DFT results

With r²SCAN, we obtain for orthorhombic Ti3LiO4 [Amm2, no. 38] a unit-cell volume of 147.2 Å³ and a number of formula units Z of 2. With r2SCAN+rVV10, we obtain for Cd2SiS4 [I-42m] a unit-cell volume of 338.9 Å³ and a number of atoms in the cell of 14. With GGA-PBEsol, we obtain for tetragonal Zn2AuCaGe [I4mm, no. 107] a unit-cell volume of 188.9 Å³ and a number of formula units Z of 2. Calculations on rhombohedral LaBaTe2 [R-3m, no. 166] with LDA yield a unit-cell volume (hexagonal axes) of 426.7 Å³, a number of atoms in the cell of 12 and a volume per atom of 35.56 Å³.